Q: What does r²SCAN+rVV10 give for P-3m1 Rb2PtC2 (10-10) on a F-43m InP (100) substrate?
A: The ideal work of separation (W_sep) is 0.392 J/m2, the shortest interatomic distance across the interface is 2.62 Å and the interface dipole is -1.97 eV.

Task: estimate the LAK result for bismuth selenide iodide (BiSeI) (P21/m) (under biaxial strain of +0.5% in the (100) plane).
Answer: conduction-band effective mass 0.27 m_0

Q: What does r²SCAN with HSE06 band edges give for a Ca-on-Te antisite defect in CaTe2O5 (P21/c) (on the 4e position, fractional coordinates 0.35, 0.14, 0.49) (remark: further charges may be stable)?
A: The number of unpaired electrons in the 0 charge state is 0.00, the number of unpaired electrons in the -1 charge state is 1 and the number of unpaired electrons in the -2 charge state is 0.00.

Q: What does r²SCAN shifted to the HSE06 gap give for CsRbHfO3 (Cmcm)?
A: The refractive index for 589 nm light polarised parallel to the a-axis is 1.75, the refractive index along the b axis at 589 nm is 1.80 and the refractive index along the c axis at 589 nm is 1.80.